Formula  Space group  Functional  Result
CsK2P  #225  r2SCAN+rVV10  volume of the conventional unit cell (16 atoms) 520.2 Å³
NbN  Fm-3m  r2SCAN  unit cell volume (Z = 4) 85.81 Å³
AgSbTe  #62  r2SCAN+rVV10  volume of the unit cell (Z = 4) 391.3 Å³; volume per atom 32.61 Å³
CeN  Fm-3m  PET-OMATPES (a learned potential that was trained on r2SCAN), at its own relaxed structure and not DFT's  cell volume (8 atoms) 128.3 Å³
SO2  #41  LDA  cell volume V (12 atoms) 166.5 Å³
Cu2WO6  #136  r2SCAN  unit cell volume (Z = 2) 183.6 Å³
MgZn2TeO6  C2/c  r2SCAN  conventional cell volume 501.2 Å³; number of formula units Z 4; volume per atom 12.53 Å³
LiCuBe6Al  #156  r2SCAN  unit cell volume (Z = 2) 171.7 Å³
NbPdGe  P-62m  optB88-vdW  conventional cell volume 147.0 Å³; number of formula units Z 3
CaGa  #63  r2SCAN  cell volume V (Z = 4) 205.8 Å³; volume per atom 25.73 Å³
InGa5Te3Se3  #8  PET-OMat-S+D3(BJ) (machine-learned potential)  cell volume (Z = 2) 670.2 Å³
MgCuP  #62  PET-MAD-S 1.6 (machine-learned potential)  cell volume 175.9 Å³; number of atoms in the cell 12; volume per atom 14.65 Å³